Calculated properties

formula	symmetry	system	theory	remark	result
PdAl<sub>4</sub>Si(110) surface	I4<sub>1</sub>/amd	6.3 Å film	DFT-PBEsol	-	density of states within about 0.2 eV of the Fermi energy 0.369 states/eV per atom
TaWSSe<sub>3</sub>	P3m1	-	r2SCAN+SOC	-	density of states within about 0.2 eV of the Fermi energy 0.401 states/eV per atom
La2Ge2Te	R-3m	-	AM05	-	density of states within about 0.2 eV of the Fermi energy 0.416 states/eV per atom
LuNiPb	P6<sub>3</sub>mc	at 4 GPa	DFT-PBEsol	-	density of states within about 0.2 eV of the Fermi energy 0.657 states/eV per atom
TiTaB<sub>3</sub>(001) surface	Cmcm	9.2 Å film	r2SCAN+SOC	-	density of states within about 0.2 eV of the Fermi energy 0.318 states/eV per atom
BaCdGa<sub>3</sub>	I-4m2	-	r2SCAN+rVV10	-	density of states within about 0.2 eV of the Fermi energy 0.321 states/eV per atom
AgCu<sub>3</sub>S<sub>2</sub>	R-3m	on the lattice of NaCu3S2	DFT-PBEsol	-	density of states within about 0.2 eV of the Fermi energy 0.098 states/eV per atom
TaRh	P4/mmm	-	DFT (LDA)	-	density of states within about 0.2 eV of the Fermi energy 0.739 states/eV per atom; mean Fermi velocity ⟨v<sub>F</sub>⟩ 6.325 10⁵ m/s
HfAuZn<sub>4</sub>(11-20) surface	P6/mmm	4.3 Å film	DFT-PBEsol	-	density of states within about 0.2 eV of the Fermi energy 0.631 states/eV per atom
YHf<sub>4</sub>Ni<sub>5</sub>	P4/mmm	-	DFT (LDA)	-	density of states within about 0.2 eV of the Fermi energy 0.851 states/eV per atom
LaAgIn<sub>5</sub>	P4/mmm	-	DFT-HSE06	-	density of states within about 0.2 eV of the Fermi energy 0.344 states/eV per atom; Hill shear modulus 22.45 GPa; E<sub>Hill</sub> 59.06 GPa; c<sub>11</sub> 92.94 GPa; c<sub>12</sub> 22.66 GPa; c<sub>13</sub> 40.05 GPa
TaMoSi<sub>2</sub>C<sub>4</sub>	P3m1	at 4 GPa	DFT-HSE06	-	density of states within about 0.2 eV of the Fermi energy 0.297 states/eV per atom
MnFeCo<sub>3</sub>Pt<sub>3</sub>	P4mm	-	optB88-vdW	-	density of states within about 0.2 eV of the Fermi energy 1.145 states/eV per atom; spin polarisation near the Fermi level -4.66 %; highest spin magnetic moment among all atomic sites 2.914 μ_B
ordered BaZn<sub>0.5</sub>Cd<sub>0.5</sub>	Fm-3m	-	DFT-PBEsol	-	density of states within about 0.2 eV of the Fermi energy 0.728 states/eV per atom; mean Fermi velocity ⟨v<sub>F</sub>⟩ 5.065 10⁵ m/s
Ta2Se3	P21/m	-	DFT-HSE06	-	density of states within about 0.2 eV of the Fermi energy 0.290 states/eV per atom
CuAl7	P4/mmm	-	DFT (LDA)	doubtful	density of states within about 0.2 eV of the Fermi energy 0.353 states/eV per atom